Computed values

1. Sr7MgAl16Si16O64 (space group P1): DFT-r2SCAN conventional cell volume 1400 Å³, number of atoms in the cell 104, volume per atom 13.46 Å³
2. TlInCl2 (space group Pmma): r2SCAN+rVV10 conventional cell volume (Z = 2) 231.0 Å³
3. La3TlO (space group Pm-3m): r2SCAN+rVV10 conventional cell volume (Z = 1) 129.2 Å³
4. ThSi2-type BaGe2: DFT-r2SCAN conventional cell volume (Z = 4) 338.3 Å³
5. BaSr2AlO (space group P4/mmm): DFT-PBEsol conventional cell volume (5 atoms) 140.4 Å³
6. LaPd2Ga3 (space group P6/mmm): MACE-MPA-0 (machine-learned potential) conventional cell volume 114.0 Å³, number of formula units Z 1
7. Li2TiF6 (space group P-31m): DFT (LDA) conventional cell volume (Z = 1) 86.66 Å³, volume per atom 9.629 Å³
8. CdAt2 (space group R-3m): DFT (LDA) conventional cell volume (hexagonal axes, Z = 6) 668.4 Å³
9. In7P2As2Sb3 (space group I-4m2): DFT-PBEsol conventional cell volume 839.1 Å³, number of atoms in the cell 28
10. TiAgZn4 (space group P6/mmm): DFT-r2SCAN conventional cell volume 90.78 Å³, number of formula units Z 1, volume per atom 15.13 Å³
11. U2Nb (space group I4/mmm): DFT-PBEsol conventional cell volume 114.6 Å³, number of formula units Z 2
12. NiAg2CuO4 (space group P2/m): CHGNet 0.3.0 (machine-learned potential) conventional cell volume (Z = 1) 98.44 Å³
13. LiAuS (space group Cmcm): DFT (LDA) conventional cell volume 218.1 Å³, number of atoms in the cell 12
14. Rb2CoF4 (space group I4/mmm): r2SCAN+rVV10 conventional cell volume (14 atoms) 228.8 Å³
15. Cs2ZrPAs (space group Immm): DFT-PBE conventional cell volume (10 atoms) 415.5 Å³
16. Ti5Pd6Al (space group Immm): PET-OMat-S (machine-learned potential) conventional cell volume 371.2 Å³, number of atoms in the cell 24
17. CdI2-type HfSe2: rev-vdW-DF2 conventional cell volume 74.48 Å³, number of atoms in the cell 3
18. ZrTi2N3I3 (space group Pmmn): r2SCAN+rVV10 conventional cell volume 397.4 Å³, number of formula units Z 2
19. marcasite CrSb2: DFT-r2SCAN conventional cell volume 140.6 Å³, number of atoms in the cell 6, volume per atom 23.43 Å³
20. epsilon-Cu3Sn (space group Pmmn): DFT-r2SCAN conventional cell volume 112.2 Å³, number of formula units Z 2
21. Sr3DyMn2O8 (space group Amm2): DFT-r2SCAN conventional cell volume (28 atoms) 356.4 Å³
22. RbBa4Sb3O (space group I4/mcm): SevenNet-0 (machine-learned potential) conventional cell volume 1382 Å³, number of formula units Z 4
23. Cu2HgSnSe2STe (space group Cm): vdW-DF3-opt1 conventional cell volume (Z = 2) 398.4 Å³, volume per atom 24.90 Å³
24. GeSi2N4 (space group P21/m): PET-OMAD-S (machine-learned potential) conventional cell volume 155.2 Å³, number of atoms in the cell 14